Simulation summary

crystal	space group	functional	result
tetragonal Au5Cu4Pt4	I4/m, no. 87	r²SCAN	ρ × λ (worst axis) 15.0 ×10⁻¹⁶ Ω m²
rhombohedral Cu6Pd	R-3m, no. 166	r²SCAN	ρ × λ (worst axis) 9.66 ×10⁻¹⁶ Ω m²
tetragonal Fe3S	I-4, no. 82	r²SCAN	ρ × λ (worst axis) 63.9 ×10⁻¹⁶ Ω m²; spin polarization of the current 34 %
tetragonal AuSn5Te4	I4/mmm, no. 139	r2SCAN+rVV10	ρ × λ (worst axis) 27.9 ×10⁻¹⁶ Ω m²
orthorhombic GeLa7N5	Cmcm, no. 63	r²SCAN	ρ × λ (worst axis) 125 ×10⁻¹⁶ Ω m²; spin polarization of the current -5 %
NbPd4Au	C2/m	r²SCAN	ρ × λ (worst axis) 15.3 ×10⁻¹⁶ Ω m²
tetragonal PbPt2Yb2	P4/mbm, no. 127	r²SCAN	ρ × λ (worst axis) 16.6 ×10⁻¹⁶ Ω m²
orthorhombic LaScZn3	Cmcm, no. 63	r²SCAN	ρ × λ (worst axis) 28.4 ×10⁻¹⁶ Ω m²; spin polarization of the current 1 %